- BaMgF4 (barium magnesium fluoride) (space group Cmc21, #36), S_F center, site 4a at 0 0.08 0.55: r²SCAN with HSE06 band edges (remark: further charges may be stable) E_ZPL (electron capture, initial charge 0) 4.77 eV, Franck–Condon relaxation energy on electron trapping by the 0 charge state 1.30 eV, average phonon energy for electron capture in charge state 0 43 meV, Huang–Rhys factor S (lower bound, electron capture, q = 0) 30.4, luminescence band maximum for radiative capture of an electron by the defect with charge 0 3.47 eV
- tetragonal perovskite PTO, Ti_i center: hybrid DFT (HSE06) E_ZPL (electron capture, initial charge +4) 1.57 eV, Franck–Condon relaxation energy on electron trapping by the +4 charge state 1.08 eV, average phonon energy for electron capture in charge state +4 38 meV, classical activation energy for non-radiative electron capture by a centre of charge +4 0.06 eV
- MgB7 (magnesium heptaboride) (space group Imma, #74), V_Mg center, site 4e at 0 0.25 0.63: r²SCAN with HSE06 band edges E_ZPL (electron capture, initial charge -1) 1.09 eV, Franck–Condon relaxation energy on electron trapping by the -1 charge state 0.50 eV, average phonon energy for electron capture in charge state -1 58 meV, Huang–Rhys factor S (lower bound, electron capture, q = -1) 8.6, classical activation energy for non-radiative electron capture by a centre of charge -1 0.18 eV, luminescence band maximum for radiative capture of an electron by the defect with charge -1 0.59 eV
- Ba4MgN6Si2 (space group Fddd, #70), V_N center, site 32h at 0.09 0.37 0.44: r²SCAN with HSE06 band edges (remark: further charges may be stable) E_ZPL (electron capture, initial charge +2) 1.62 eV, Franck–Condon relaxation energy on electron trapping by the +2 charge state 0.70 eV, average phonon energy for electron capture in charge state +2 55 meV, Huang–Rhys factor S (lower bound, electron capture, q = +2) 12.7, classical activation energy for non-radiative electron capture by a centre of charge +2 0.31 eV, luminescence band maximum for radiative capture of an electron by the defect with charge +2 0.93 eV
- LuNbO4 (lutetium niobate) (space group P2/c, #13), W_Nb center: r²SCAN with HSE06 band edges (remark: further charges may be stable) E_ZPL (hole capture, initial charge 0) 3.72 eV, Franck–Condon shift for hole capture at charge 0 0.86 eV, average phonon energy for hole capture in charge state 0 84 meV, lower bound on the electron–phonon coupling strength (Huang–Rhys S) for hole capture at defect charge 0 10.3, classical activation energy for non-radiative capture of a hole by the defect with charge 0 2.37 eV, free-to-bound emission peak (radiative hole capture, initial q = 0) 2.86 eV
- B2CsO6Ta (space group Pmn21, #31), N_O center, site 2a at 0 0.48 0.74: r²SCAN with HSE06 band edges E_ZPL (hole capture, initial charge -1) 2.48 eV, Franck–Condon shift for hole capture at charge -1 1.35 eV, average phonon energy for hole capture in charge state -1 94 meV, classical activation energy for non-radiative capture of a hole by the defect with charge -1 0.24 eV, free-to-bound emission peak (radiative hole capture, initial q = -1) 1.14 eV, photoluminescence linewidth at room temperature for recombination of a valence-band hole with the defect in charge state -1 0.86 eV
- SrGa2O4 (strontium gallate) (space group P21, #4), V_O center, site 2a at 0.43 0.17 0.26: r²SCAN with HSE06 band edges (remark: further charges may be stable) E_ZPL (hole capture, initial charge +1) 2.70 eV, Franck–Condon shift for hole capture at charge +1 2.23 eV
- Rh2O3 (rhodium sesquioxide) (space group Pbcn, #60), Rh_i center: r²SCAN with HSE06 band edges E_ZPL (hole capture, initial charge 0) 1.82 eV, Franck–Condon shift for hole capture at charge 0 0.07 eV, free-to-bound emission peak (radiative hole capture, initial q = 0) 1.75 eV, photoluminescence linewidth at room temperature for recombination of a valence-band hole with the defect in charge state 0 0.14 eV
- B2BiFO4 (space group P32, #145), Be_B center, site 3a at 0.02 0.4 0.45: r²SCAN with HSE06 band edges (remark: further charges may be stable) E_ZPL (electron capture, initial charge 0) 4.70 eV, Franck–Condon relaxation energy on electron trapping by the 0 charge state 1.37 eV, average phonon energy for electron capture in charge state 0 63 meV, Huang–Rhys factor S (lower bound, electron capture, q = 0) 21.7, classical activation energy for non-radiative electron capture by a centre of charge 0 2.02 eV, luminescence band maximum for radiative capture of an electron by the defect with charge 0 3.33 eV
- molybdenite (molybdenum disulphide) (space group P63/mmc, #194), Mg_Mo center: hybrid DFT (HSE06) (remark: further charges may be stable) E_ZPL (hole capture, initial charge -2) 0.95 eV, Franck–Condon shift for hole capture at charge -2 0.03 eV, free-to-bound emission peak (radiative hole capture, initial q = -2) 0.93 eV, photoluminescence linewidth at room temperature for recombination of a valence-band hole with the defect in charge state -2 0.09 eV
- Bi6MgO8(SO4)2 (space group C2), Li on Mg's site: r²SCAN with HSE06 band edges E_ZPL (electron capture, initial charge 0) 3.36 eV, Franck–Condon relaxation energy on electron trapping by the 0 charge state 1.05 eV, average phonon energy for electron capture in charge state 0 45 meV, Huang–Rhys factor S (lower bound, electron capture, q = 0) 23.5, classical activation energy for non-radiative electron capture by a centre of charge 0 1.27 eV, luminescence band maximum for radiative capture of an electron by the defect with charge 0 2.31 eV
- O16Sn7Ti (space group Immm, #71), O_i center: r²SCAN with HSE06 band edges (remark: further charges may be stable) E_ZPL (hole capture, initial charge -2) 2.78 eV, Franck–Condon shift for hole capture at charge -2 1.52 eV, average phonon energy for hole capture in charge state -2 40 meV, lower bound on the electron–phonon coupling strength (Huang–Rhys S) for hole capture at defect charge -2 37.6, classical activation energy for non-radiative capture of a hole by the defect with charge -2 0.26 eV, free-to-bound emission peak (radiative hole capture, initial q = -2) 1.26 eV
- monoclinic arsenic selenide (space group P21/c, #14), Se_As center, site 4e at 0.37 0.2 0.76: DD-RSH-CAM E_ZPL (hole capture, initial charge -1) 1.14 eV, Franck–Condon shift for hole capture at charge -1 0.46 eV, average phonon energy for hole capture in charge state -1 14 meV, lower bound on the electron–phonon coupling strength (Huang–Rhys S) for hole capture at defect charge -1 33.9, classical activation energy for non-radiative capture of a hole by the defect with charge -1 0.24 eV, free-to-bound emission peak (radiative hole capture, initial q = -1) 0.67 eV
- orthorhombic scandium tungstate, Zr_Sc center: r²SCAN with HSE06 band edges (remark: further charges may be stable) E_ZPL (hole capture, initial charge 0) 4.91 eV, Franck–Condon shift for hole capture at charge 0 0.39 eV, average phonon energy for hole capture in charge state 0 97 meV, lower bound on the electron–phonon coupling strength (Huang–Rhys S) for hole capture at defect charge 0 4.0, classical activation energy for non-radiative capture of a hole by the defect with charge 0 13.18 eV, free-to-bound emission peak (radiative hole capture, initial q = 0) 4.52 eV
- C20H10BF2N3S4 (space group P-1), N vacancy, site 2i at 0.26 0.86 0.28: r²SCAN+rVV10 with HSE06 band edges E_ZPL (electron capture, initial charge 0) 1.30 eV, Franck–Condon relaxation energy on electron trapping by the 0 charge state 0.20 eV, average phonon energy for electron capture in charge state 0 126 meV, classical activation energy for non-radiative electron capture by a centre of charge 0 1.51 eV, luminescence band maximum for radiative capture of an electron by the defect with charge 0 1.10 eV, photoluminescence linewidth at room temperature for recombination of a conduction-band electron with the defect in charge state 0 0.38 eV
- mullite-type Al4Bi2O9, V_O center, site 4g at 0.14 0.07 0: r²SCAN with HSE06 band edges (remark: further charges may be stable) E_ZPL (hole capture, initial charge +1) 2.43 eV, Franck–Condon shift for hole capture at charge +1 1.15 eV, average phonon energy for hole capture in charge state +1 43 meV, lower bound on the electron–phonon coupling strength (Huang–Rhys S) for hole capture at defect charge +1 26.7, classical activation energy for non-radiative capture of a hole by the defect with charge +1 0.35 eV, free-to-bound emission peak (radiative hole capture, initial q = +1) 1.28 eV